First-principles data

DFT (PBEsol) predicts that SrHgAsBr (Pmm2) has a unit cell volume of 117.3 Å³ and a number of formula units Z of 1.
HSE06 hybrid DFT predicts that MgCd2Se3 (Cc) has a unit cell volume of 673.8 Å³ and a number of atoms in the cell of 24.
r2SCAN meta-GGA gives MgO a unit cell volume of 73.82 Å³, a number of formula units Z of 4 and a volume per atom of 9.228 Å³.
PET-MAD-S 1.6+D3(BJ) (machine-learned potential) gives Ca6SeTe5 (C2/m) a unit cell volume (24 atoms) of 738.6 Å³.
r2SCAN meta-GGA predicts that Co2TaO6 (P42/mnm) has a unit cell volume of 173.7 Å³ and a number of formula units Z of 2.
DFT (PBE) gives In3Na5O4 (I4/mmm) a unit cell volume of 425.1 Å³ and a number of formula units Z of 2.
mBEEF gives Cd4SSeTe2 (Amm2) a unit cell volume of 501.6 Å³, a number of formula units Z of 2 and a volume per atom of 31.35 Å³.
DFT (PBEsol) gives TaRu3 (Pm-3m) a unit cell volume (Z = 1) of 57.26 Å³.
r2SCAN meta-GGA gives Mn4Ir3Al4 (I4mm) a unit cell volume (Z = 2) of 323.0 Å³.
DFT (PBEsol) gives NbRuZn2 (P4/mmm) a unit cell volume (Z = 1) of 57.98 Å³.
r2SCAN meta-GGA gives Zr2SnGeTe2 (P4/nmm) a unit cell volume of 278.9 Å³ and a number of atoms in the cell of 12.
DFT-LDA predicts that TaVGe (I4/mmm) has a unit cell volume of 176.8 Å³, a number of atoms in the cell of 12 and a volume per atom of 14.73 Å³.
rMS-RPBEl predicts that Ge3Si (R3m) has a unit cell volume (hexagonal axes) of 268.8 Å³, a number of formula units Z of 3 and a volume per atom of 22.40 Å³.
PET-MAD-S 1.6 (machine-learned potential) predicts that TaVSe5 (I4mm) has a unit cell volume of 517.4 Å³ and a number of formula units Z of 2.
PET-OMAD-S (machine-learned potential) predicts that Zr6SiAs2 (P-62m) has a unit cell volume (9 atoms) of 173.5 Å³ and a volume per atom of 19.28 Å³.
SevenNet-l3i5 (machine-learned potential) gives rutile VO2 (P42/mnm) (remark: doubtful: it relaxed to a cell whose proportions differ from the given one's by over 8%) a unit cell volume (Z = 2) of 61.86 Å³ and a volume per atom of 10.31 Å³.